DFT results

| crystal | theory | remark | minimum thermal conductivity κ_min at room temperature from the Cahill model [W/m·K] | Cahill-Pohl minimum thermal conductivity at high temperature [W/m·K] | P-wave velocity VP [km/s] | transverse sound velocity [km/s] |
|---|---|---|---|---|---|---|
| a-Ga₂₂Te₅₃S₂₅ (at.%) | r2SCAN+rVV10 | a learned potential made the glass; the alloy has partly unmixed; its conductivities tend to be high | 0.30 | 0.30 | 2.54 | 1.41 |
| amorphous Ti48Ta25Hf7Te20 oxide | r2SCAN+rVV10 | a learned potential made the glass | 0.82 | 0.88 | 4.21 | 2.39 |
| a-Al₂O₃–B₂O₃ (55 mol% Al₂O₃, 45 mol% B₂O₃) | r2SCAN+rVV10 | a learned potential made the glass | 1.3 | 1.7 | 7.00 | 3.89 |
| a-C₅₀Si₅₀ (mass density 2.86 g cm⁻³) | r2SCAN+rVV10 | a learned potential made the glass | 1.6 | 2.6 | 10.6 | 6.74 |
| a-(ZnO)₀.₆₂₄(In₂O₃)₀.₁₂₇(SnO₂)₀.₂₂(Ga₂O₃)₀.₀₂₉ | r2SCAN+rVV10 | a learned potential made the glass | 0.93 | 1.0 | 5.11 | 2.53 |
| a-Hf₀.₄₆Zr₀.₃₆Al₀.₁₈O₁.₅₆N₀.₂₃ | r2SCAN+rVV10 | a learned potential made the glass | 1.0 | 1.2 | 5.46 | 2.87 |
| amorphous Ge22Sb20S39Se19 | r2SCAN+rVV10 | a learned potential made the glass; its conductivities tend to be high | 0.33 | 0.34 | 2.65 | 1.47 |
| a-(SiO₂)₀.₅₄₃(TiO₂)₀.₂₇₂(La₂O₃)₀.₀₈₇(SrO)₀.₀₉₈ | r2SCAN+rVV10 | a learned potential made the glass | 0.96 | 1.1 | 5.29 | 2.89 |
| amorphous Ge35Sb21Se44 | r2SCAN+rVV10 | a learned potential made the glass; its conductivities tend to be high | 0.33 | 0.33 | 2.67 | 1.46 |
| a-Ge₁₃Sb₃₅Te₂₅Se₂₇ (at.%) | r2SCAN+rVV10 | a learned potential made the glass; its conductivities tend to be high | 0.27 | 0.27 | 2.34 | 1.26 |
| amorphous Hf62Y20Mg18 oxynitride with 30% N | r2SCAN+rVV10 | a learned potential made the glass | 0.95 | 1.1 | 5.10 | 2.72 |
| a-B₅₅C₃₃N₁₂ (at.%, mass density 3.109 g cm⁻³) | r2SCAN+rVV10 | a learned potential made the glass; the glass is under strong stress | 1.9 | 5.3 | 14.7 | 8.76 |
| a-(Al₂O₃)₀.₄₁₈(SiO₂)₀.₅₀₇(Y₂O₃)₀.₀₇₅ | r2SCAN+rVV10 | a learned potential made the glass | 1.2 | 1.5 | 6.63 | 3.71 |
| a-Sn₀.₂₉In₀.₂₈Al₀.₂₅Ga₀.₁₈O₁.₆₅ | r2SCAN+rVV10 | a learned potential made the glass | 0.99 | 1.1 | 5.33 | 2.72 |
| a-Ge₂₃Te₇₇ (at.%) | r2SCAN+rVV10 | a learned potential made the glass; its conductivities tend to be high | 0.23 | 0.23 | 2.18 | 1.18 |
| a-(SiO₂)₀.₆₆₇(La₂O₃)₀.₂₆₇(B₂O₃)₀.₀₆₇ | r2SCAN+rVV10 | a learned potential made the glass | 0.87 | 0.95 | 4.79 | 2.55 |
| a-(Al₂O₃)₀.₄₈₇(B₂O₃)₀.₁₉₃(SiO₂)₀.₃₁₉ | r2SCAN+rVV10 | a learned potential made the glass | 1.2 | 1.5 | 6.70 | 3.78 |
| amorphous Nb35Si7Te58 oxide | r2SCAN+rVV10 | a learned potential made the glass | 0.67 | 0.71 | 3.64 | 2.08 |
| a-Ga₂₀Ge₄₄Se₃₆ (at.%) | r2SCAN+rVV10 | a learned potential made the glass; its conductivities tend to be high | 0.49 | 0.51 | 3.66 | 2.10 |
| a-As₁₃Sb₁₇Te₇₀ (at.%) | r2SCAN+rVV10 | a learned potential made the glass; its conductivities tend to be high | 0.23 | 0.24 | 2.20 | 1.15 |
| amorphous Si74H26 at 2.096 g/cm³ | r2SCAN+rVV10 | a learned potential made the glass | 1.1 | 1.3 | 6.86 | 3.95 |
| a-Ge₄₅Se₅₅ (at.%) | r2SCAN+rVV10 | a learned potential made the glass; its conductivities tend to be high | 0.33 | 0.34 | 2.64 | 1.44 |
| a-In₆Se₉₄ (at.%) | r2SCAN+rVV10 | a learned potential made the glass; its conductivities tend to be high | 0.24 | 0.24 | 2.07 | 1.09 |
| a-Si₀.₇₂Ba₀.₁₉Mg₀.₀₉O₀.₅₄N₀.₇₈ | r2SCAN+rVV10 | a learned potential made the glass | 1.1 | 1.3 | 6.25 | 3.49 |
| a-(Ga₂O₃)₀.₃₃₃(SnO₂)₀.₃₀₇(ZnO)₀.₂₄(ZrO₂)₀.₁₂ | r2SCAN+rVV10 | a learned potential made the glass | 1.0 | 1.1 | 5.30 | 2.76 |
| a-B₅₀Si₅₀ (mass density 2.318 g cm⁻³) | r2SCAN+rVV10 | a learned potential made the glass | 1.4 | 1.9 | 8.89 | 5.26 |
| amorphous In40Sn29Ge19Zn12 oxide | r2SCAN+rVV10 | a learned potential made the glass | 0.89 | 0.99 | 4.81 | 2.48 |
| a-(Ta₂O₅)₀.₆(TiO₂)₀.₂₄(BaO)₀.₁₆ | r2SCAN+rVV10 | a learned potential made the glass | 0.76 | 0.82 | 4.11 | 2.22 |
| amorphous Ti57Ta23Pb12Si8 oxide | r2SCAN+rVV10 | a learned potential made the glass | 0.93 | 1.0 | 4.87 | 2.61 |
| a-Ga₂O₃–In₂O₃–SnO₂ (38.7 mol% Ga₂O₃, 22.6 mol% In₂O₃, 38.7 mol% SnO₂) | r2SCAN+rVV10 | a learned potential made the glass | 0.98 | 1.1 | 5.29 | 2.67 |
| amorphous Si56N44 at 2.608 g/cm³ | r2SCAN+rVV10 | a learned potential made the glass | 1.4 | 1.9 | 8.92 | 5.24 |
| a-Si (mass density 2.332 g cm⁻³) | r2SCAN+rVV10 | a learned potential made the glass | 1.1 | 1.3 | 8.02 | 4.62 |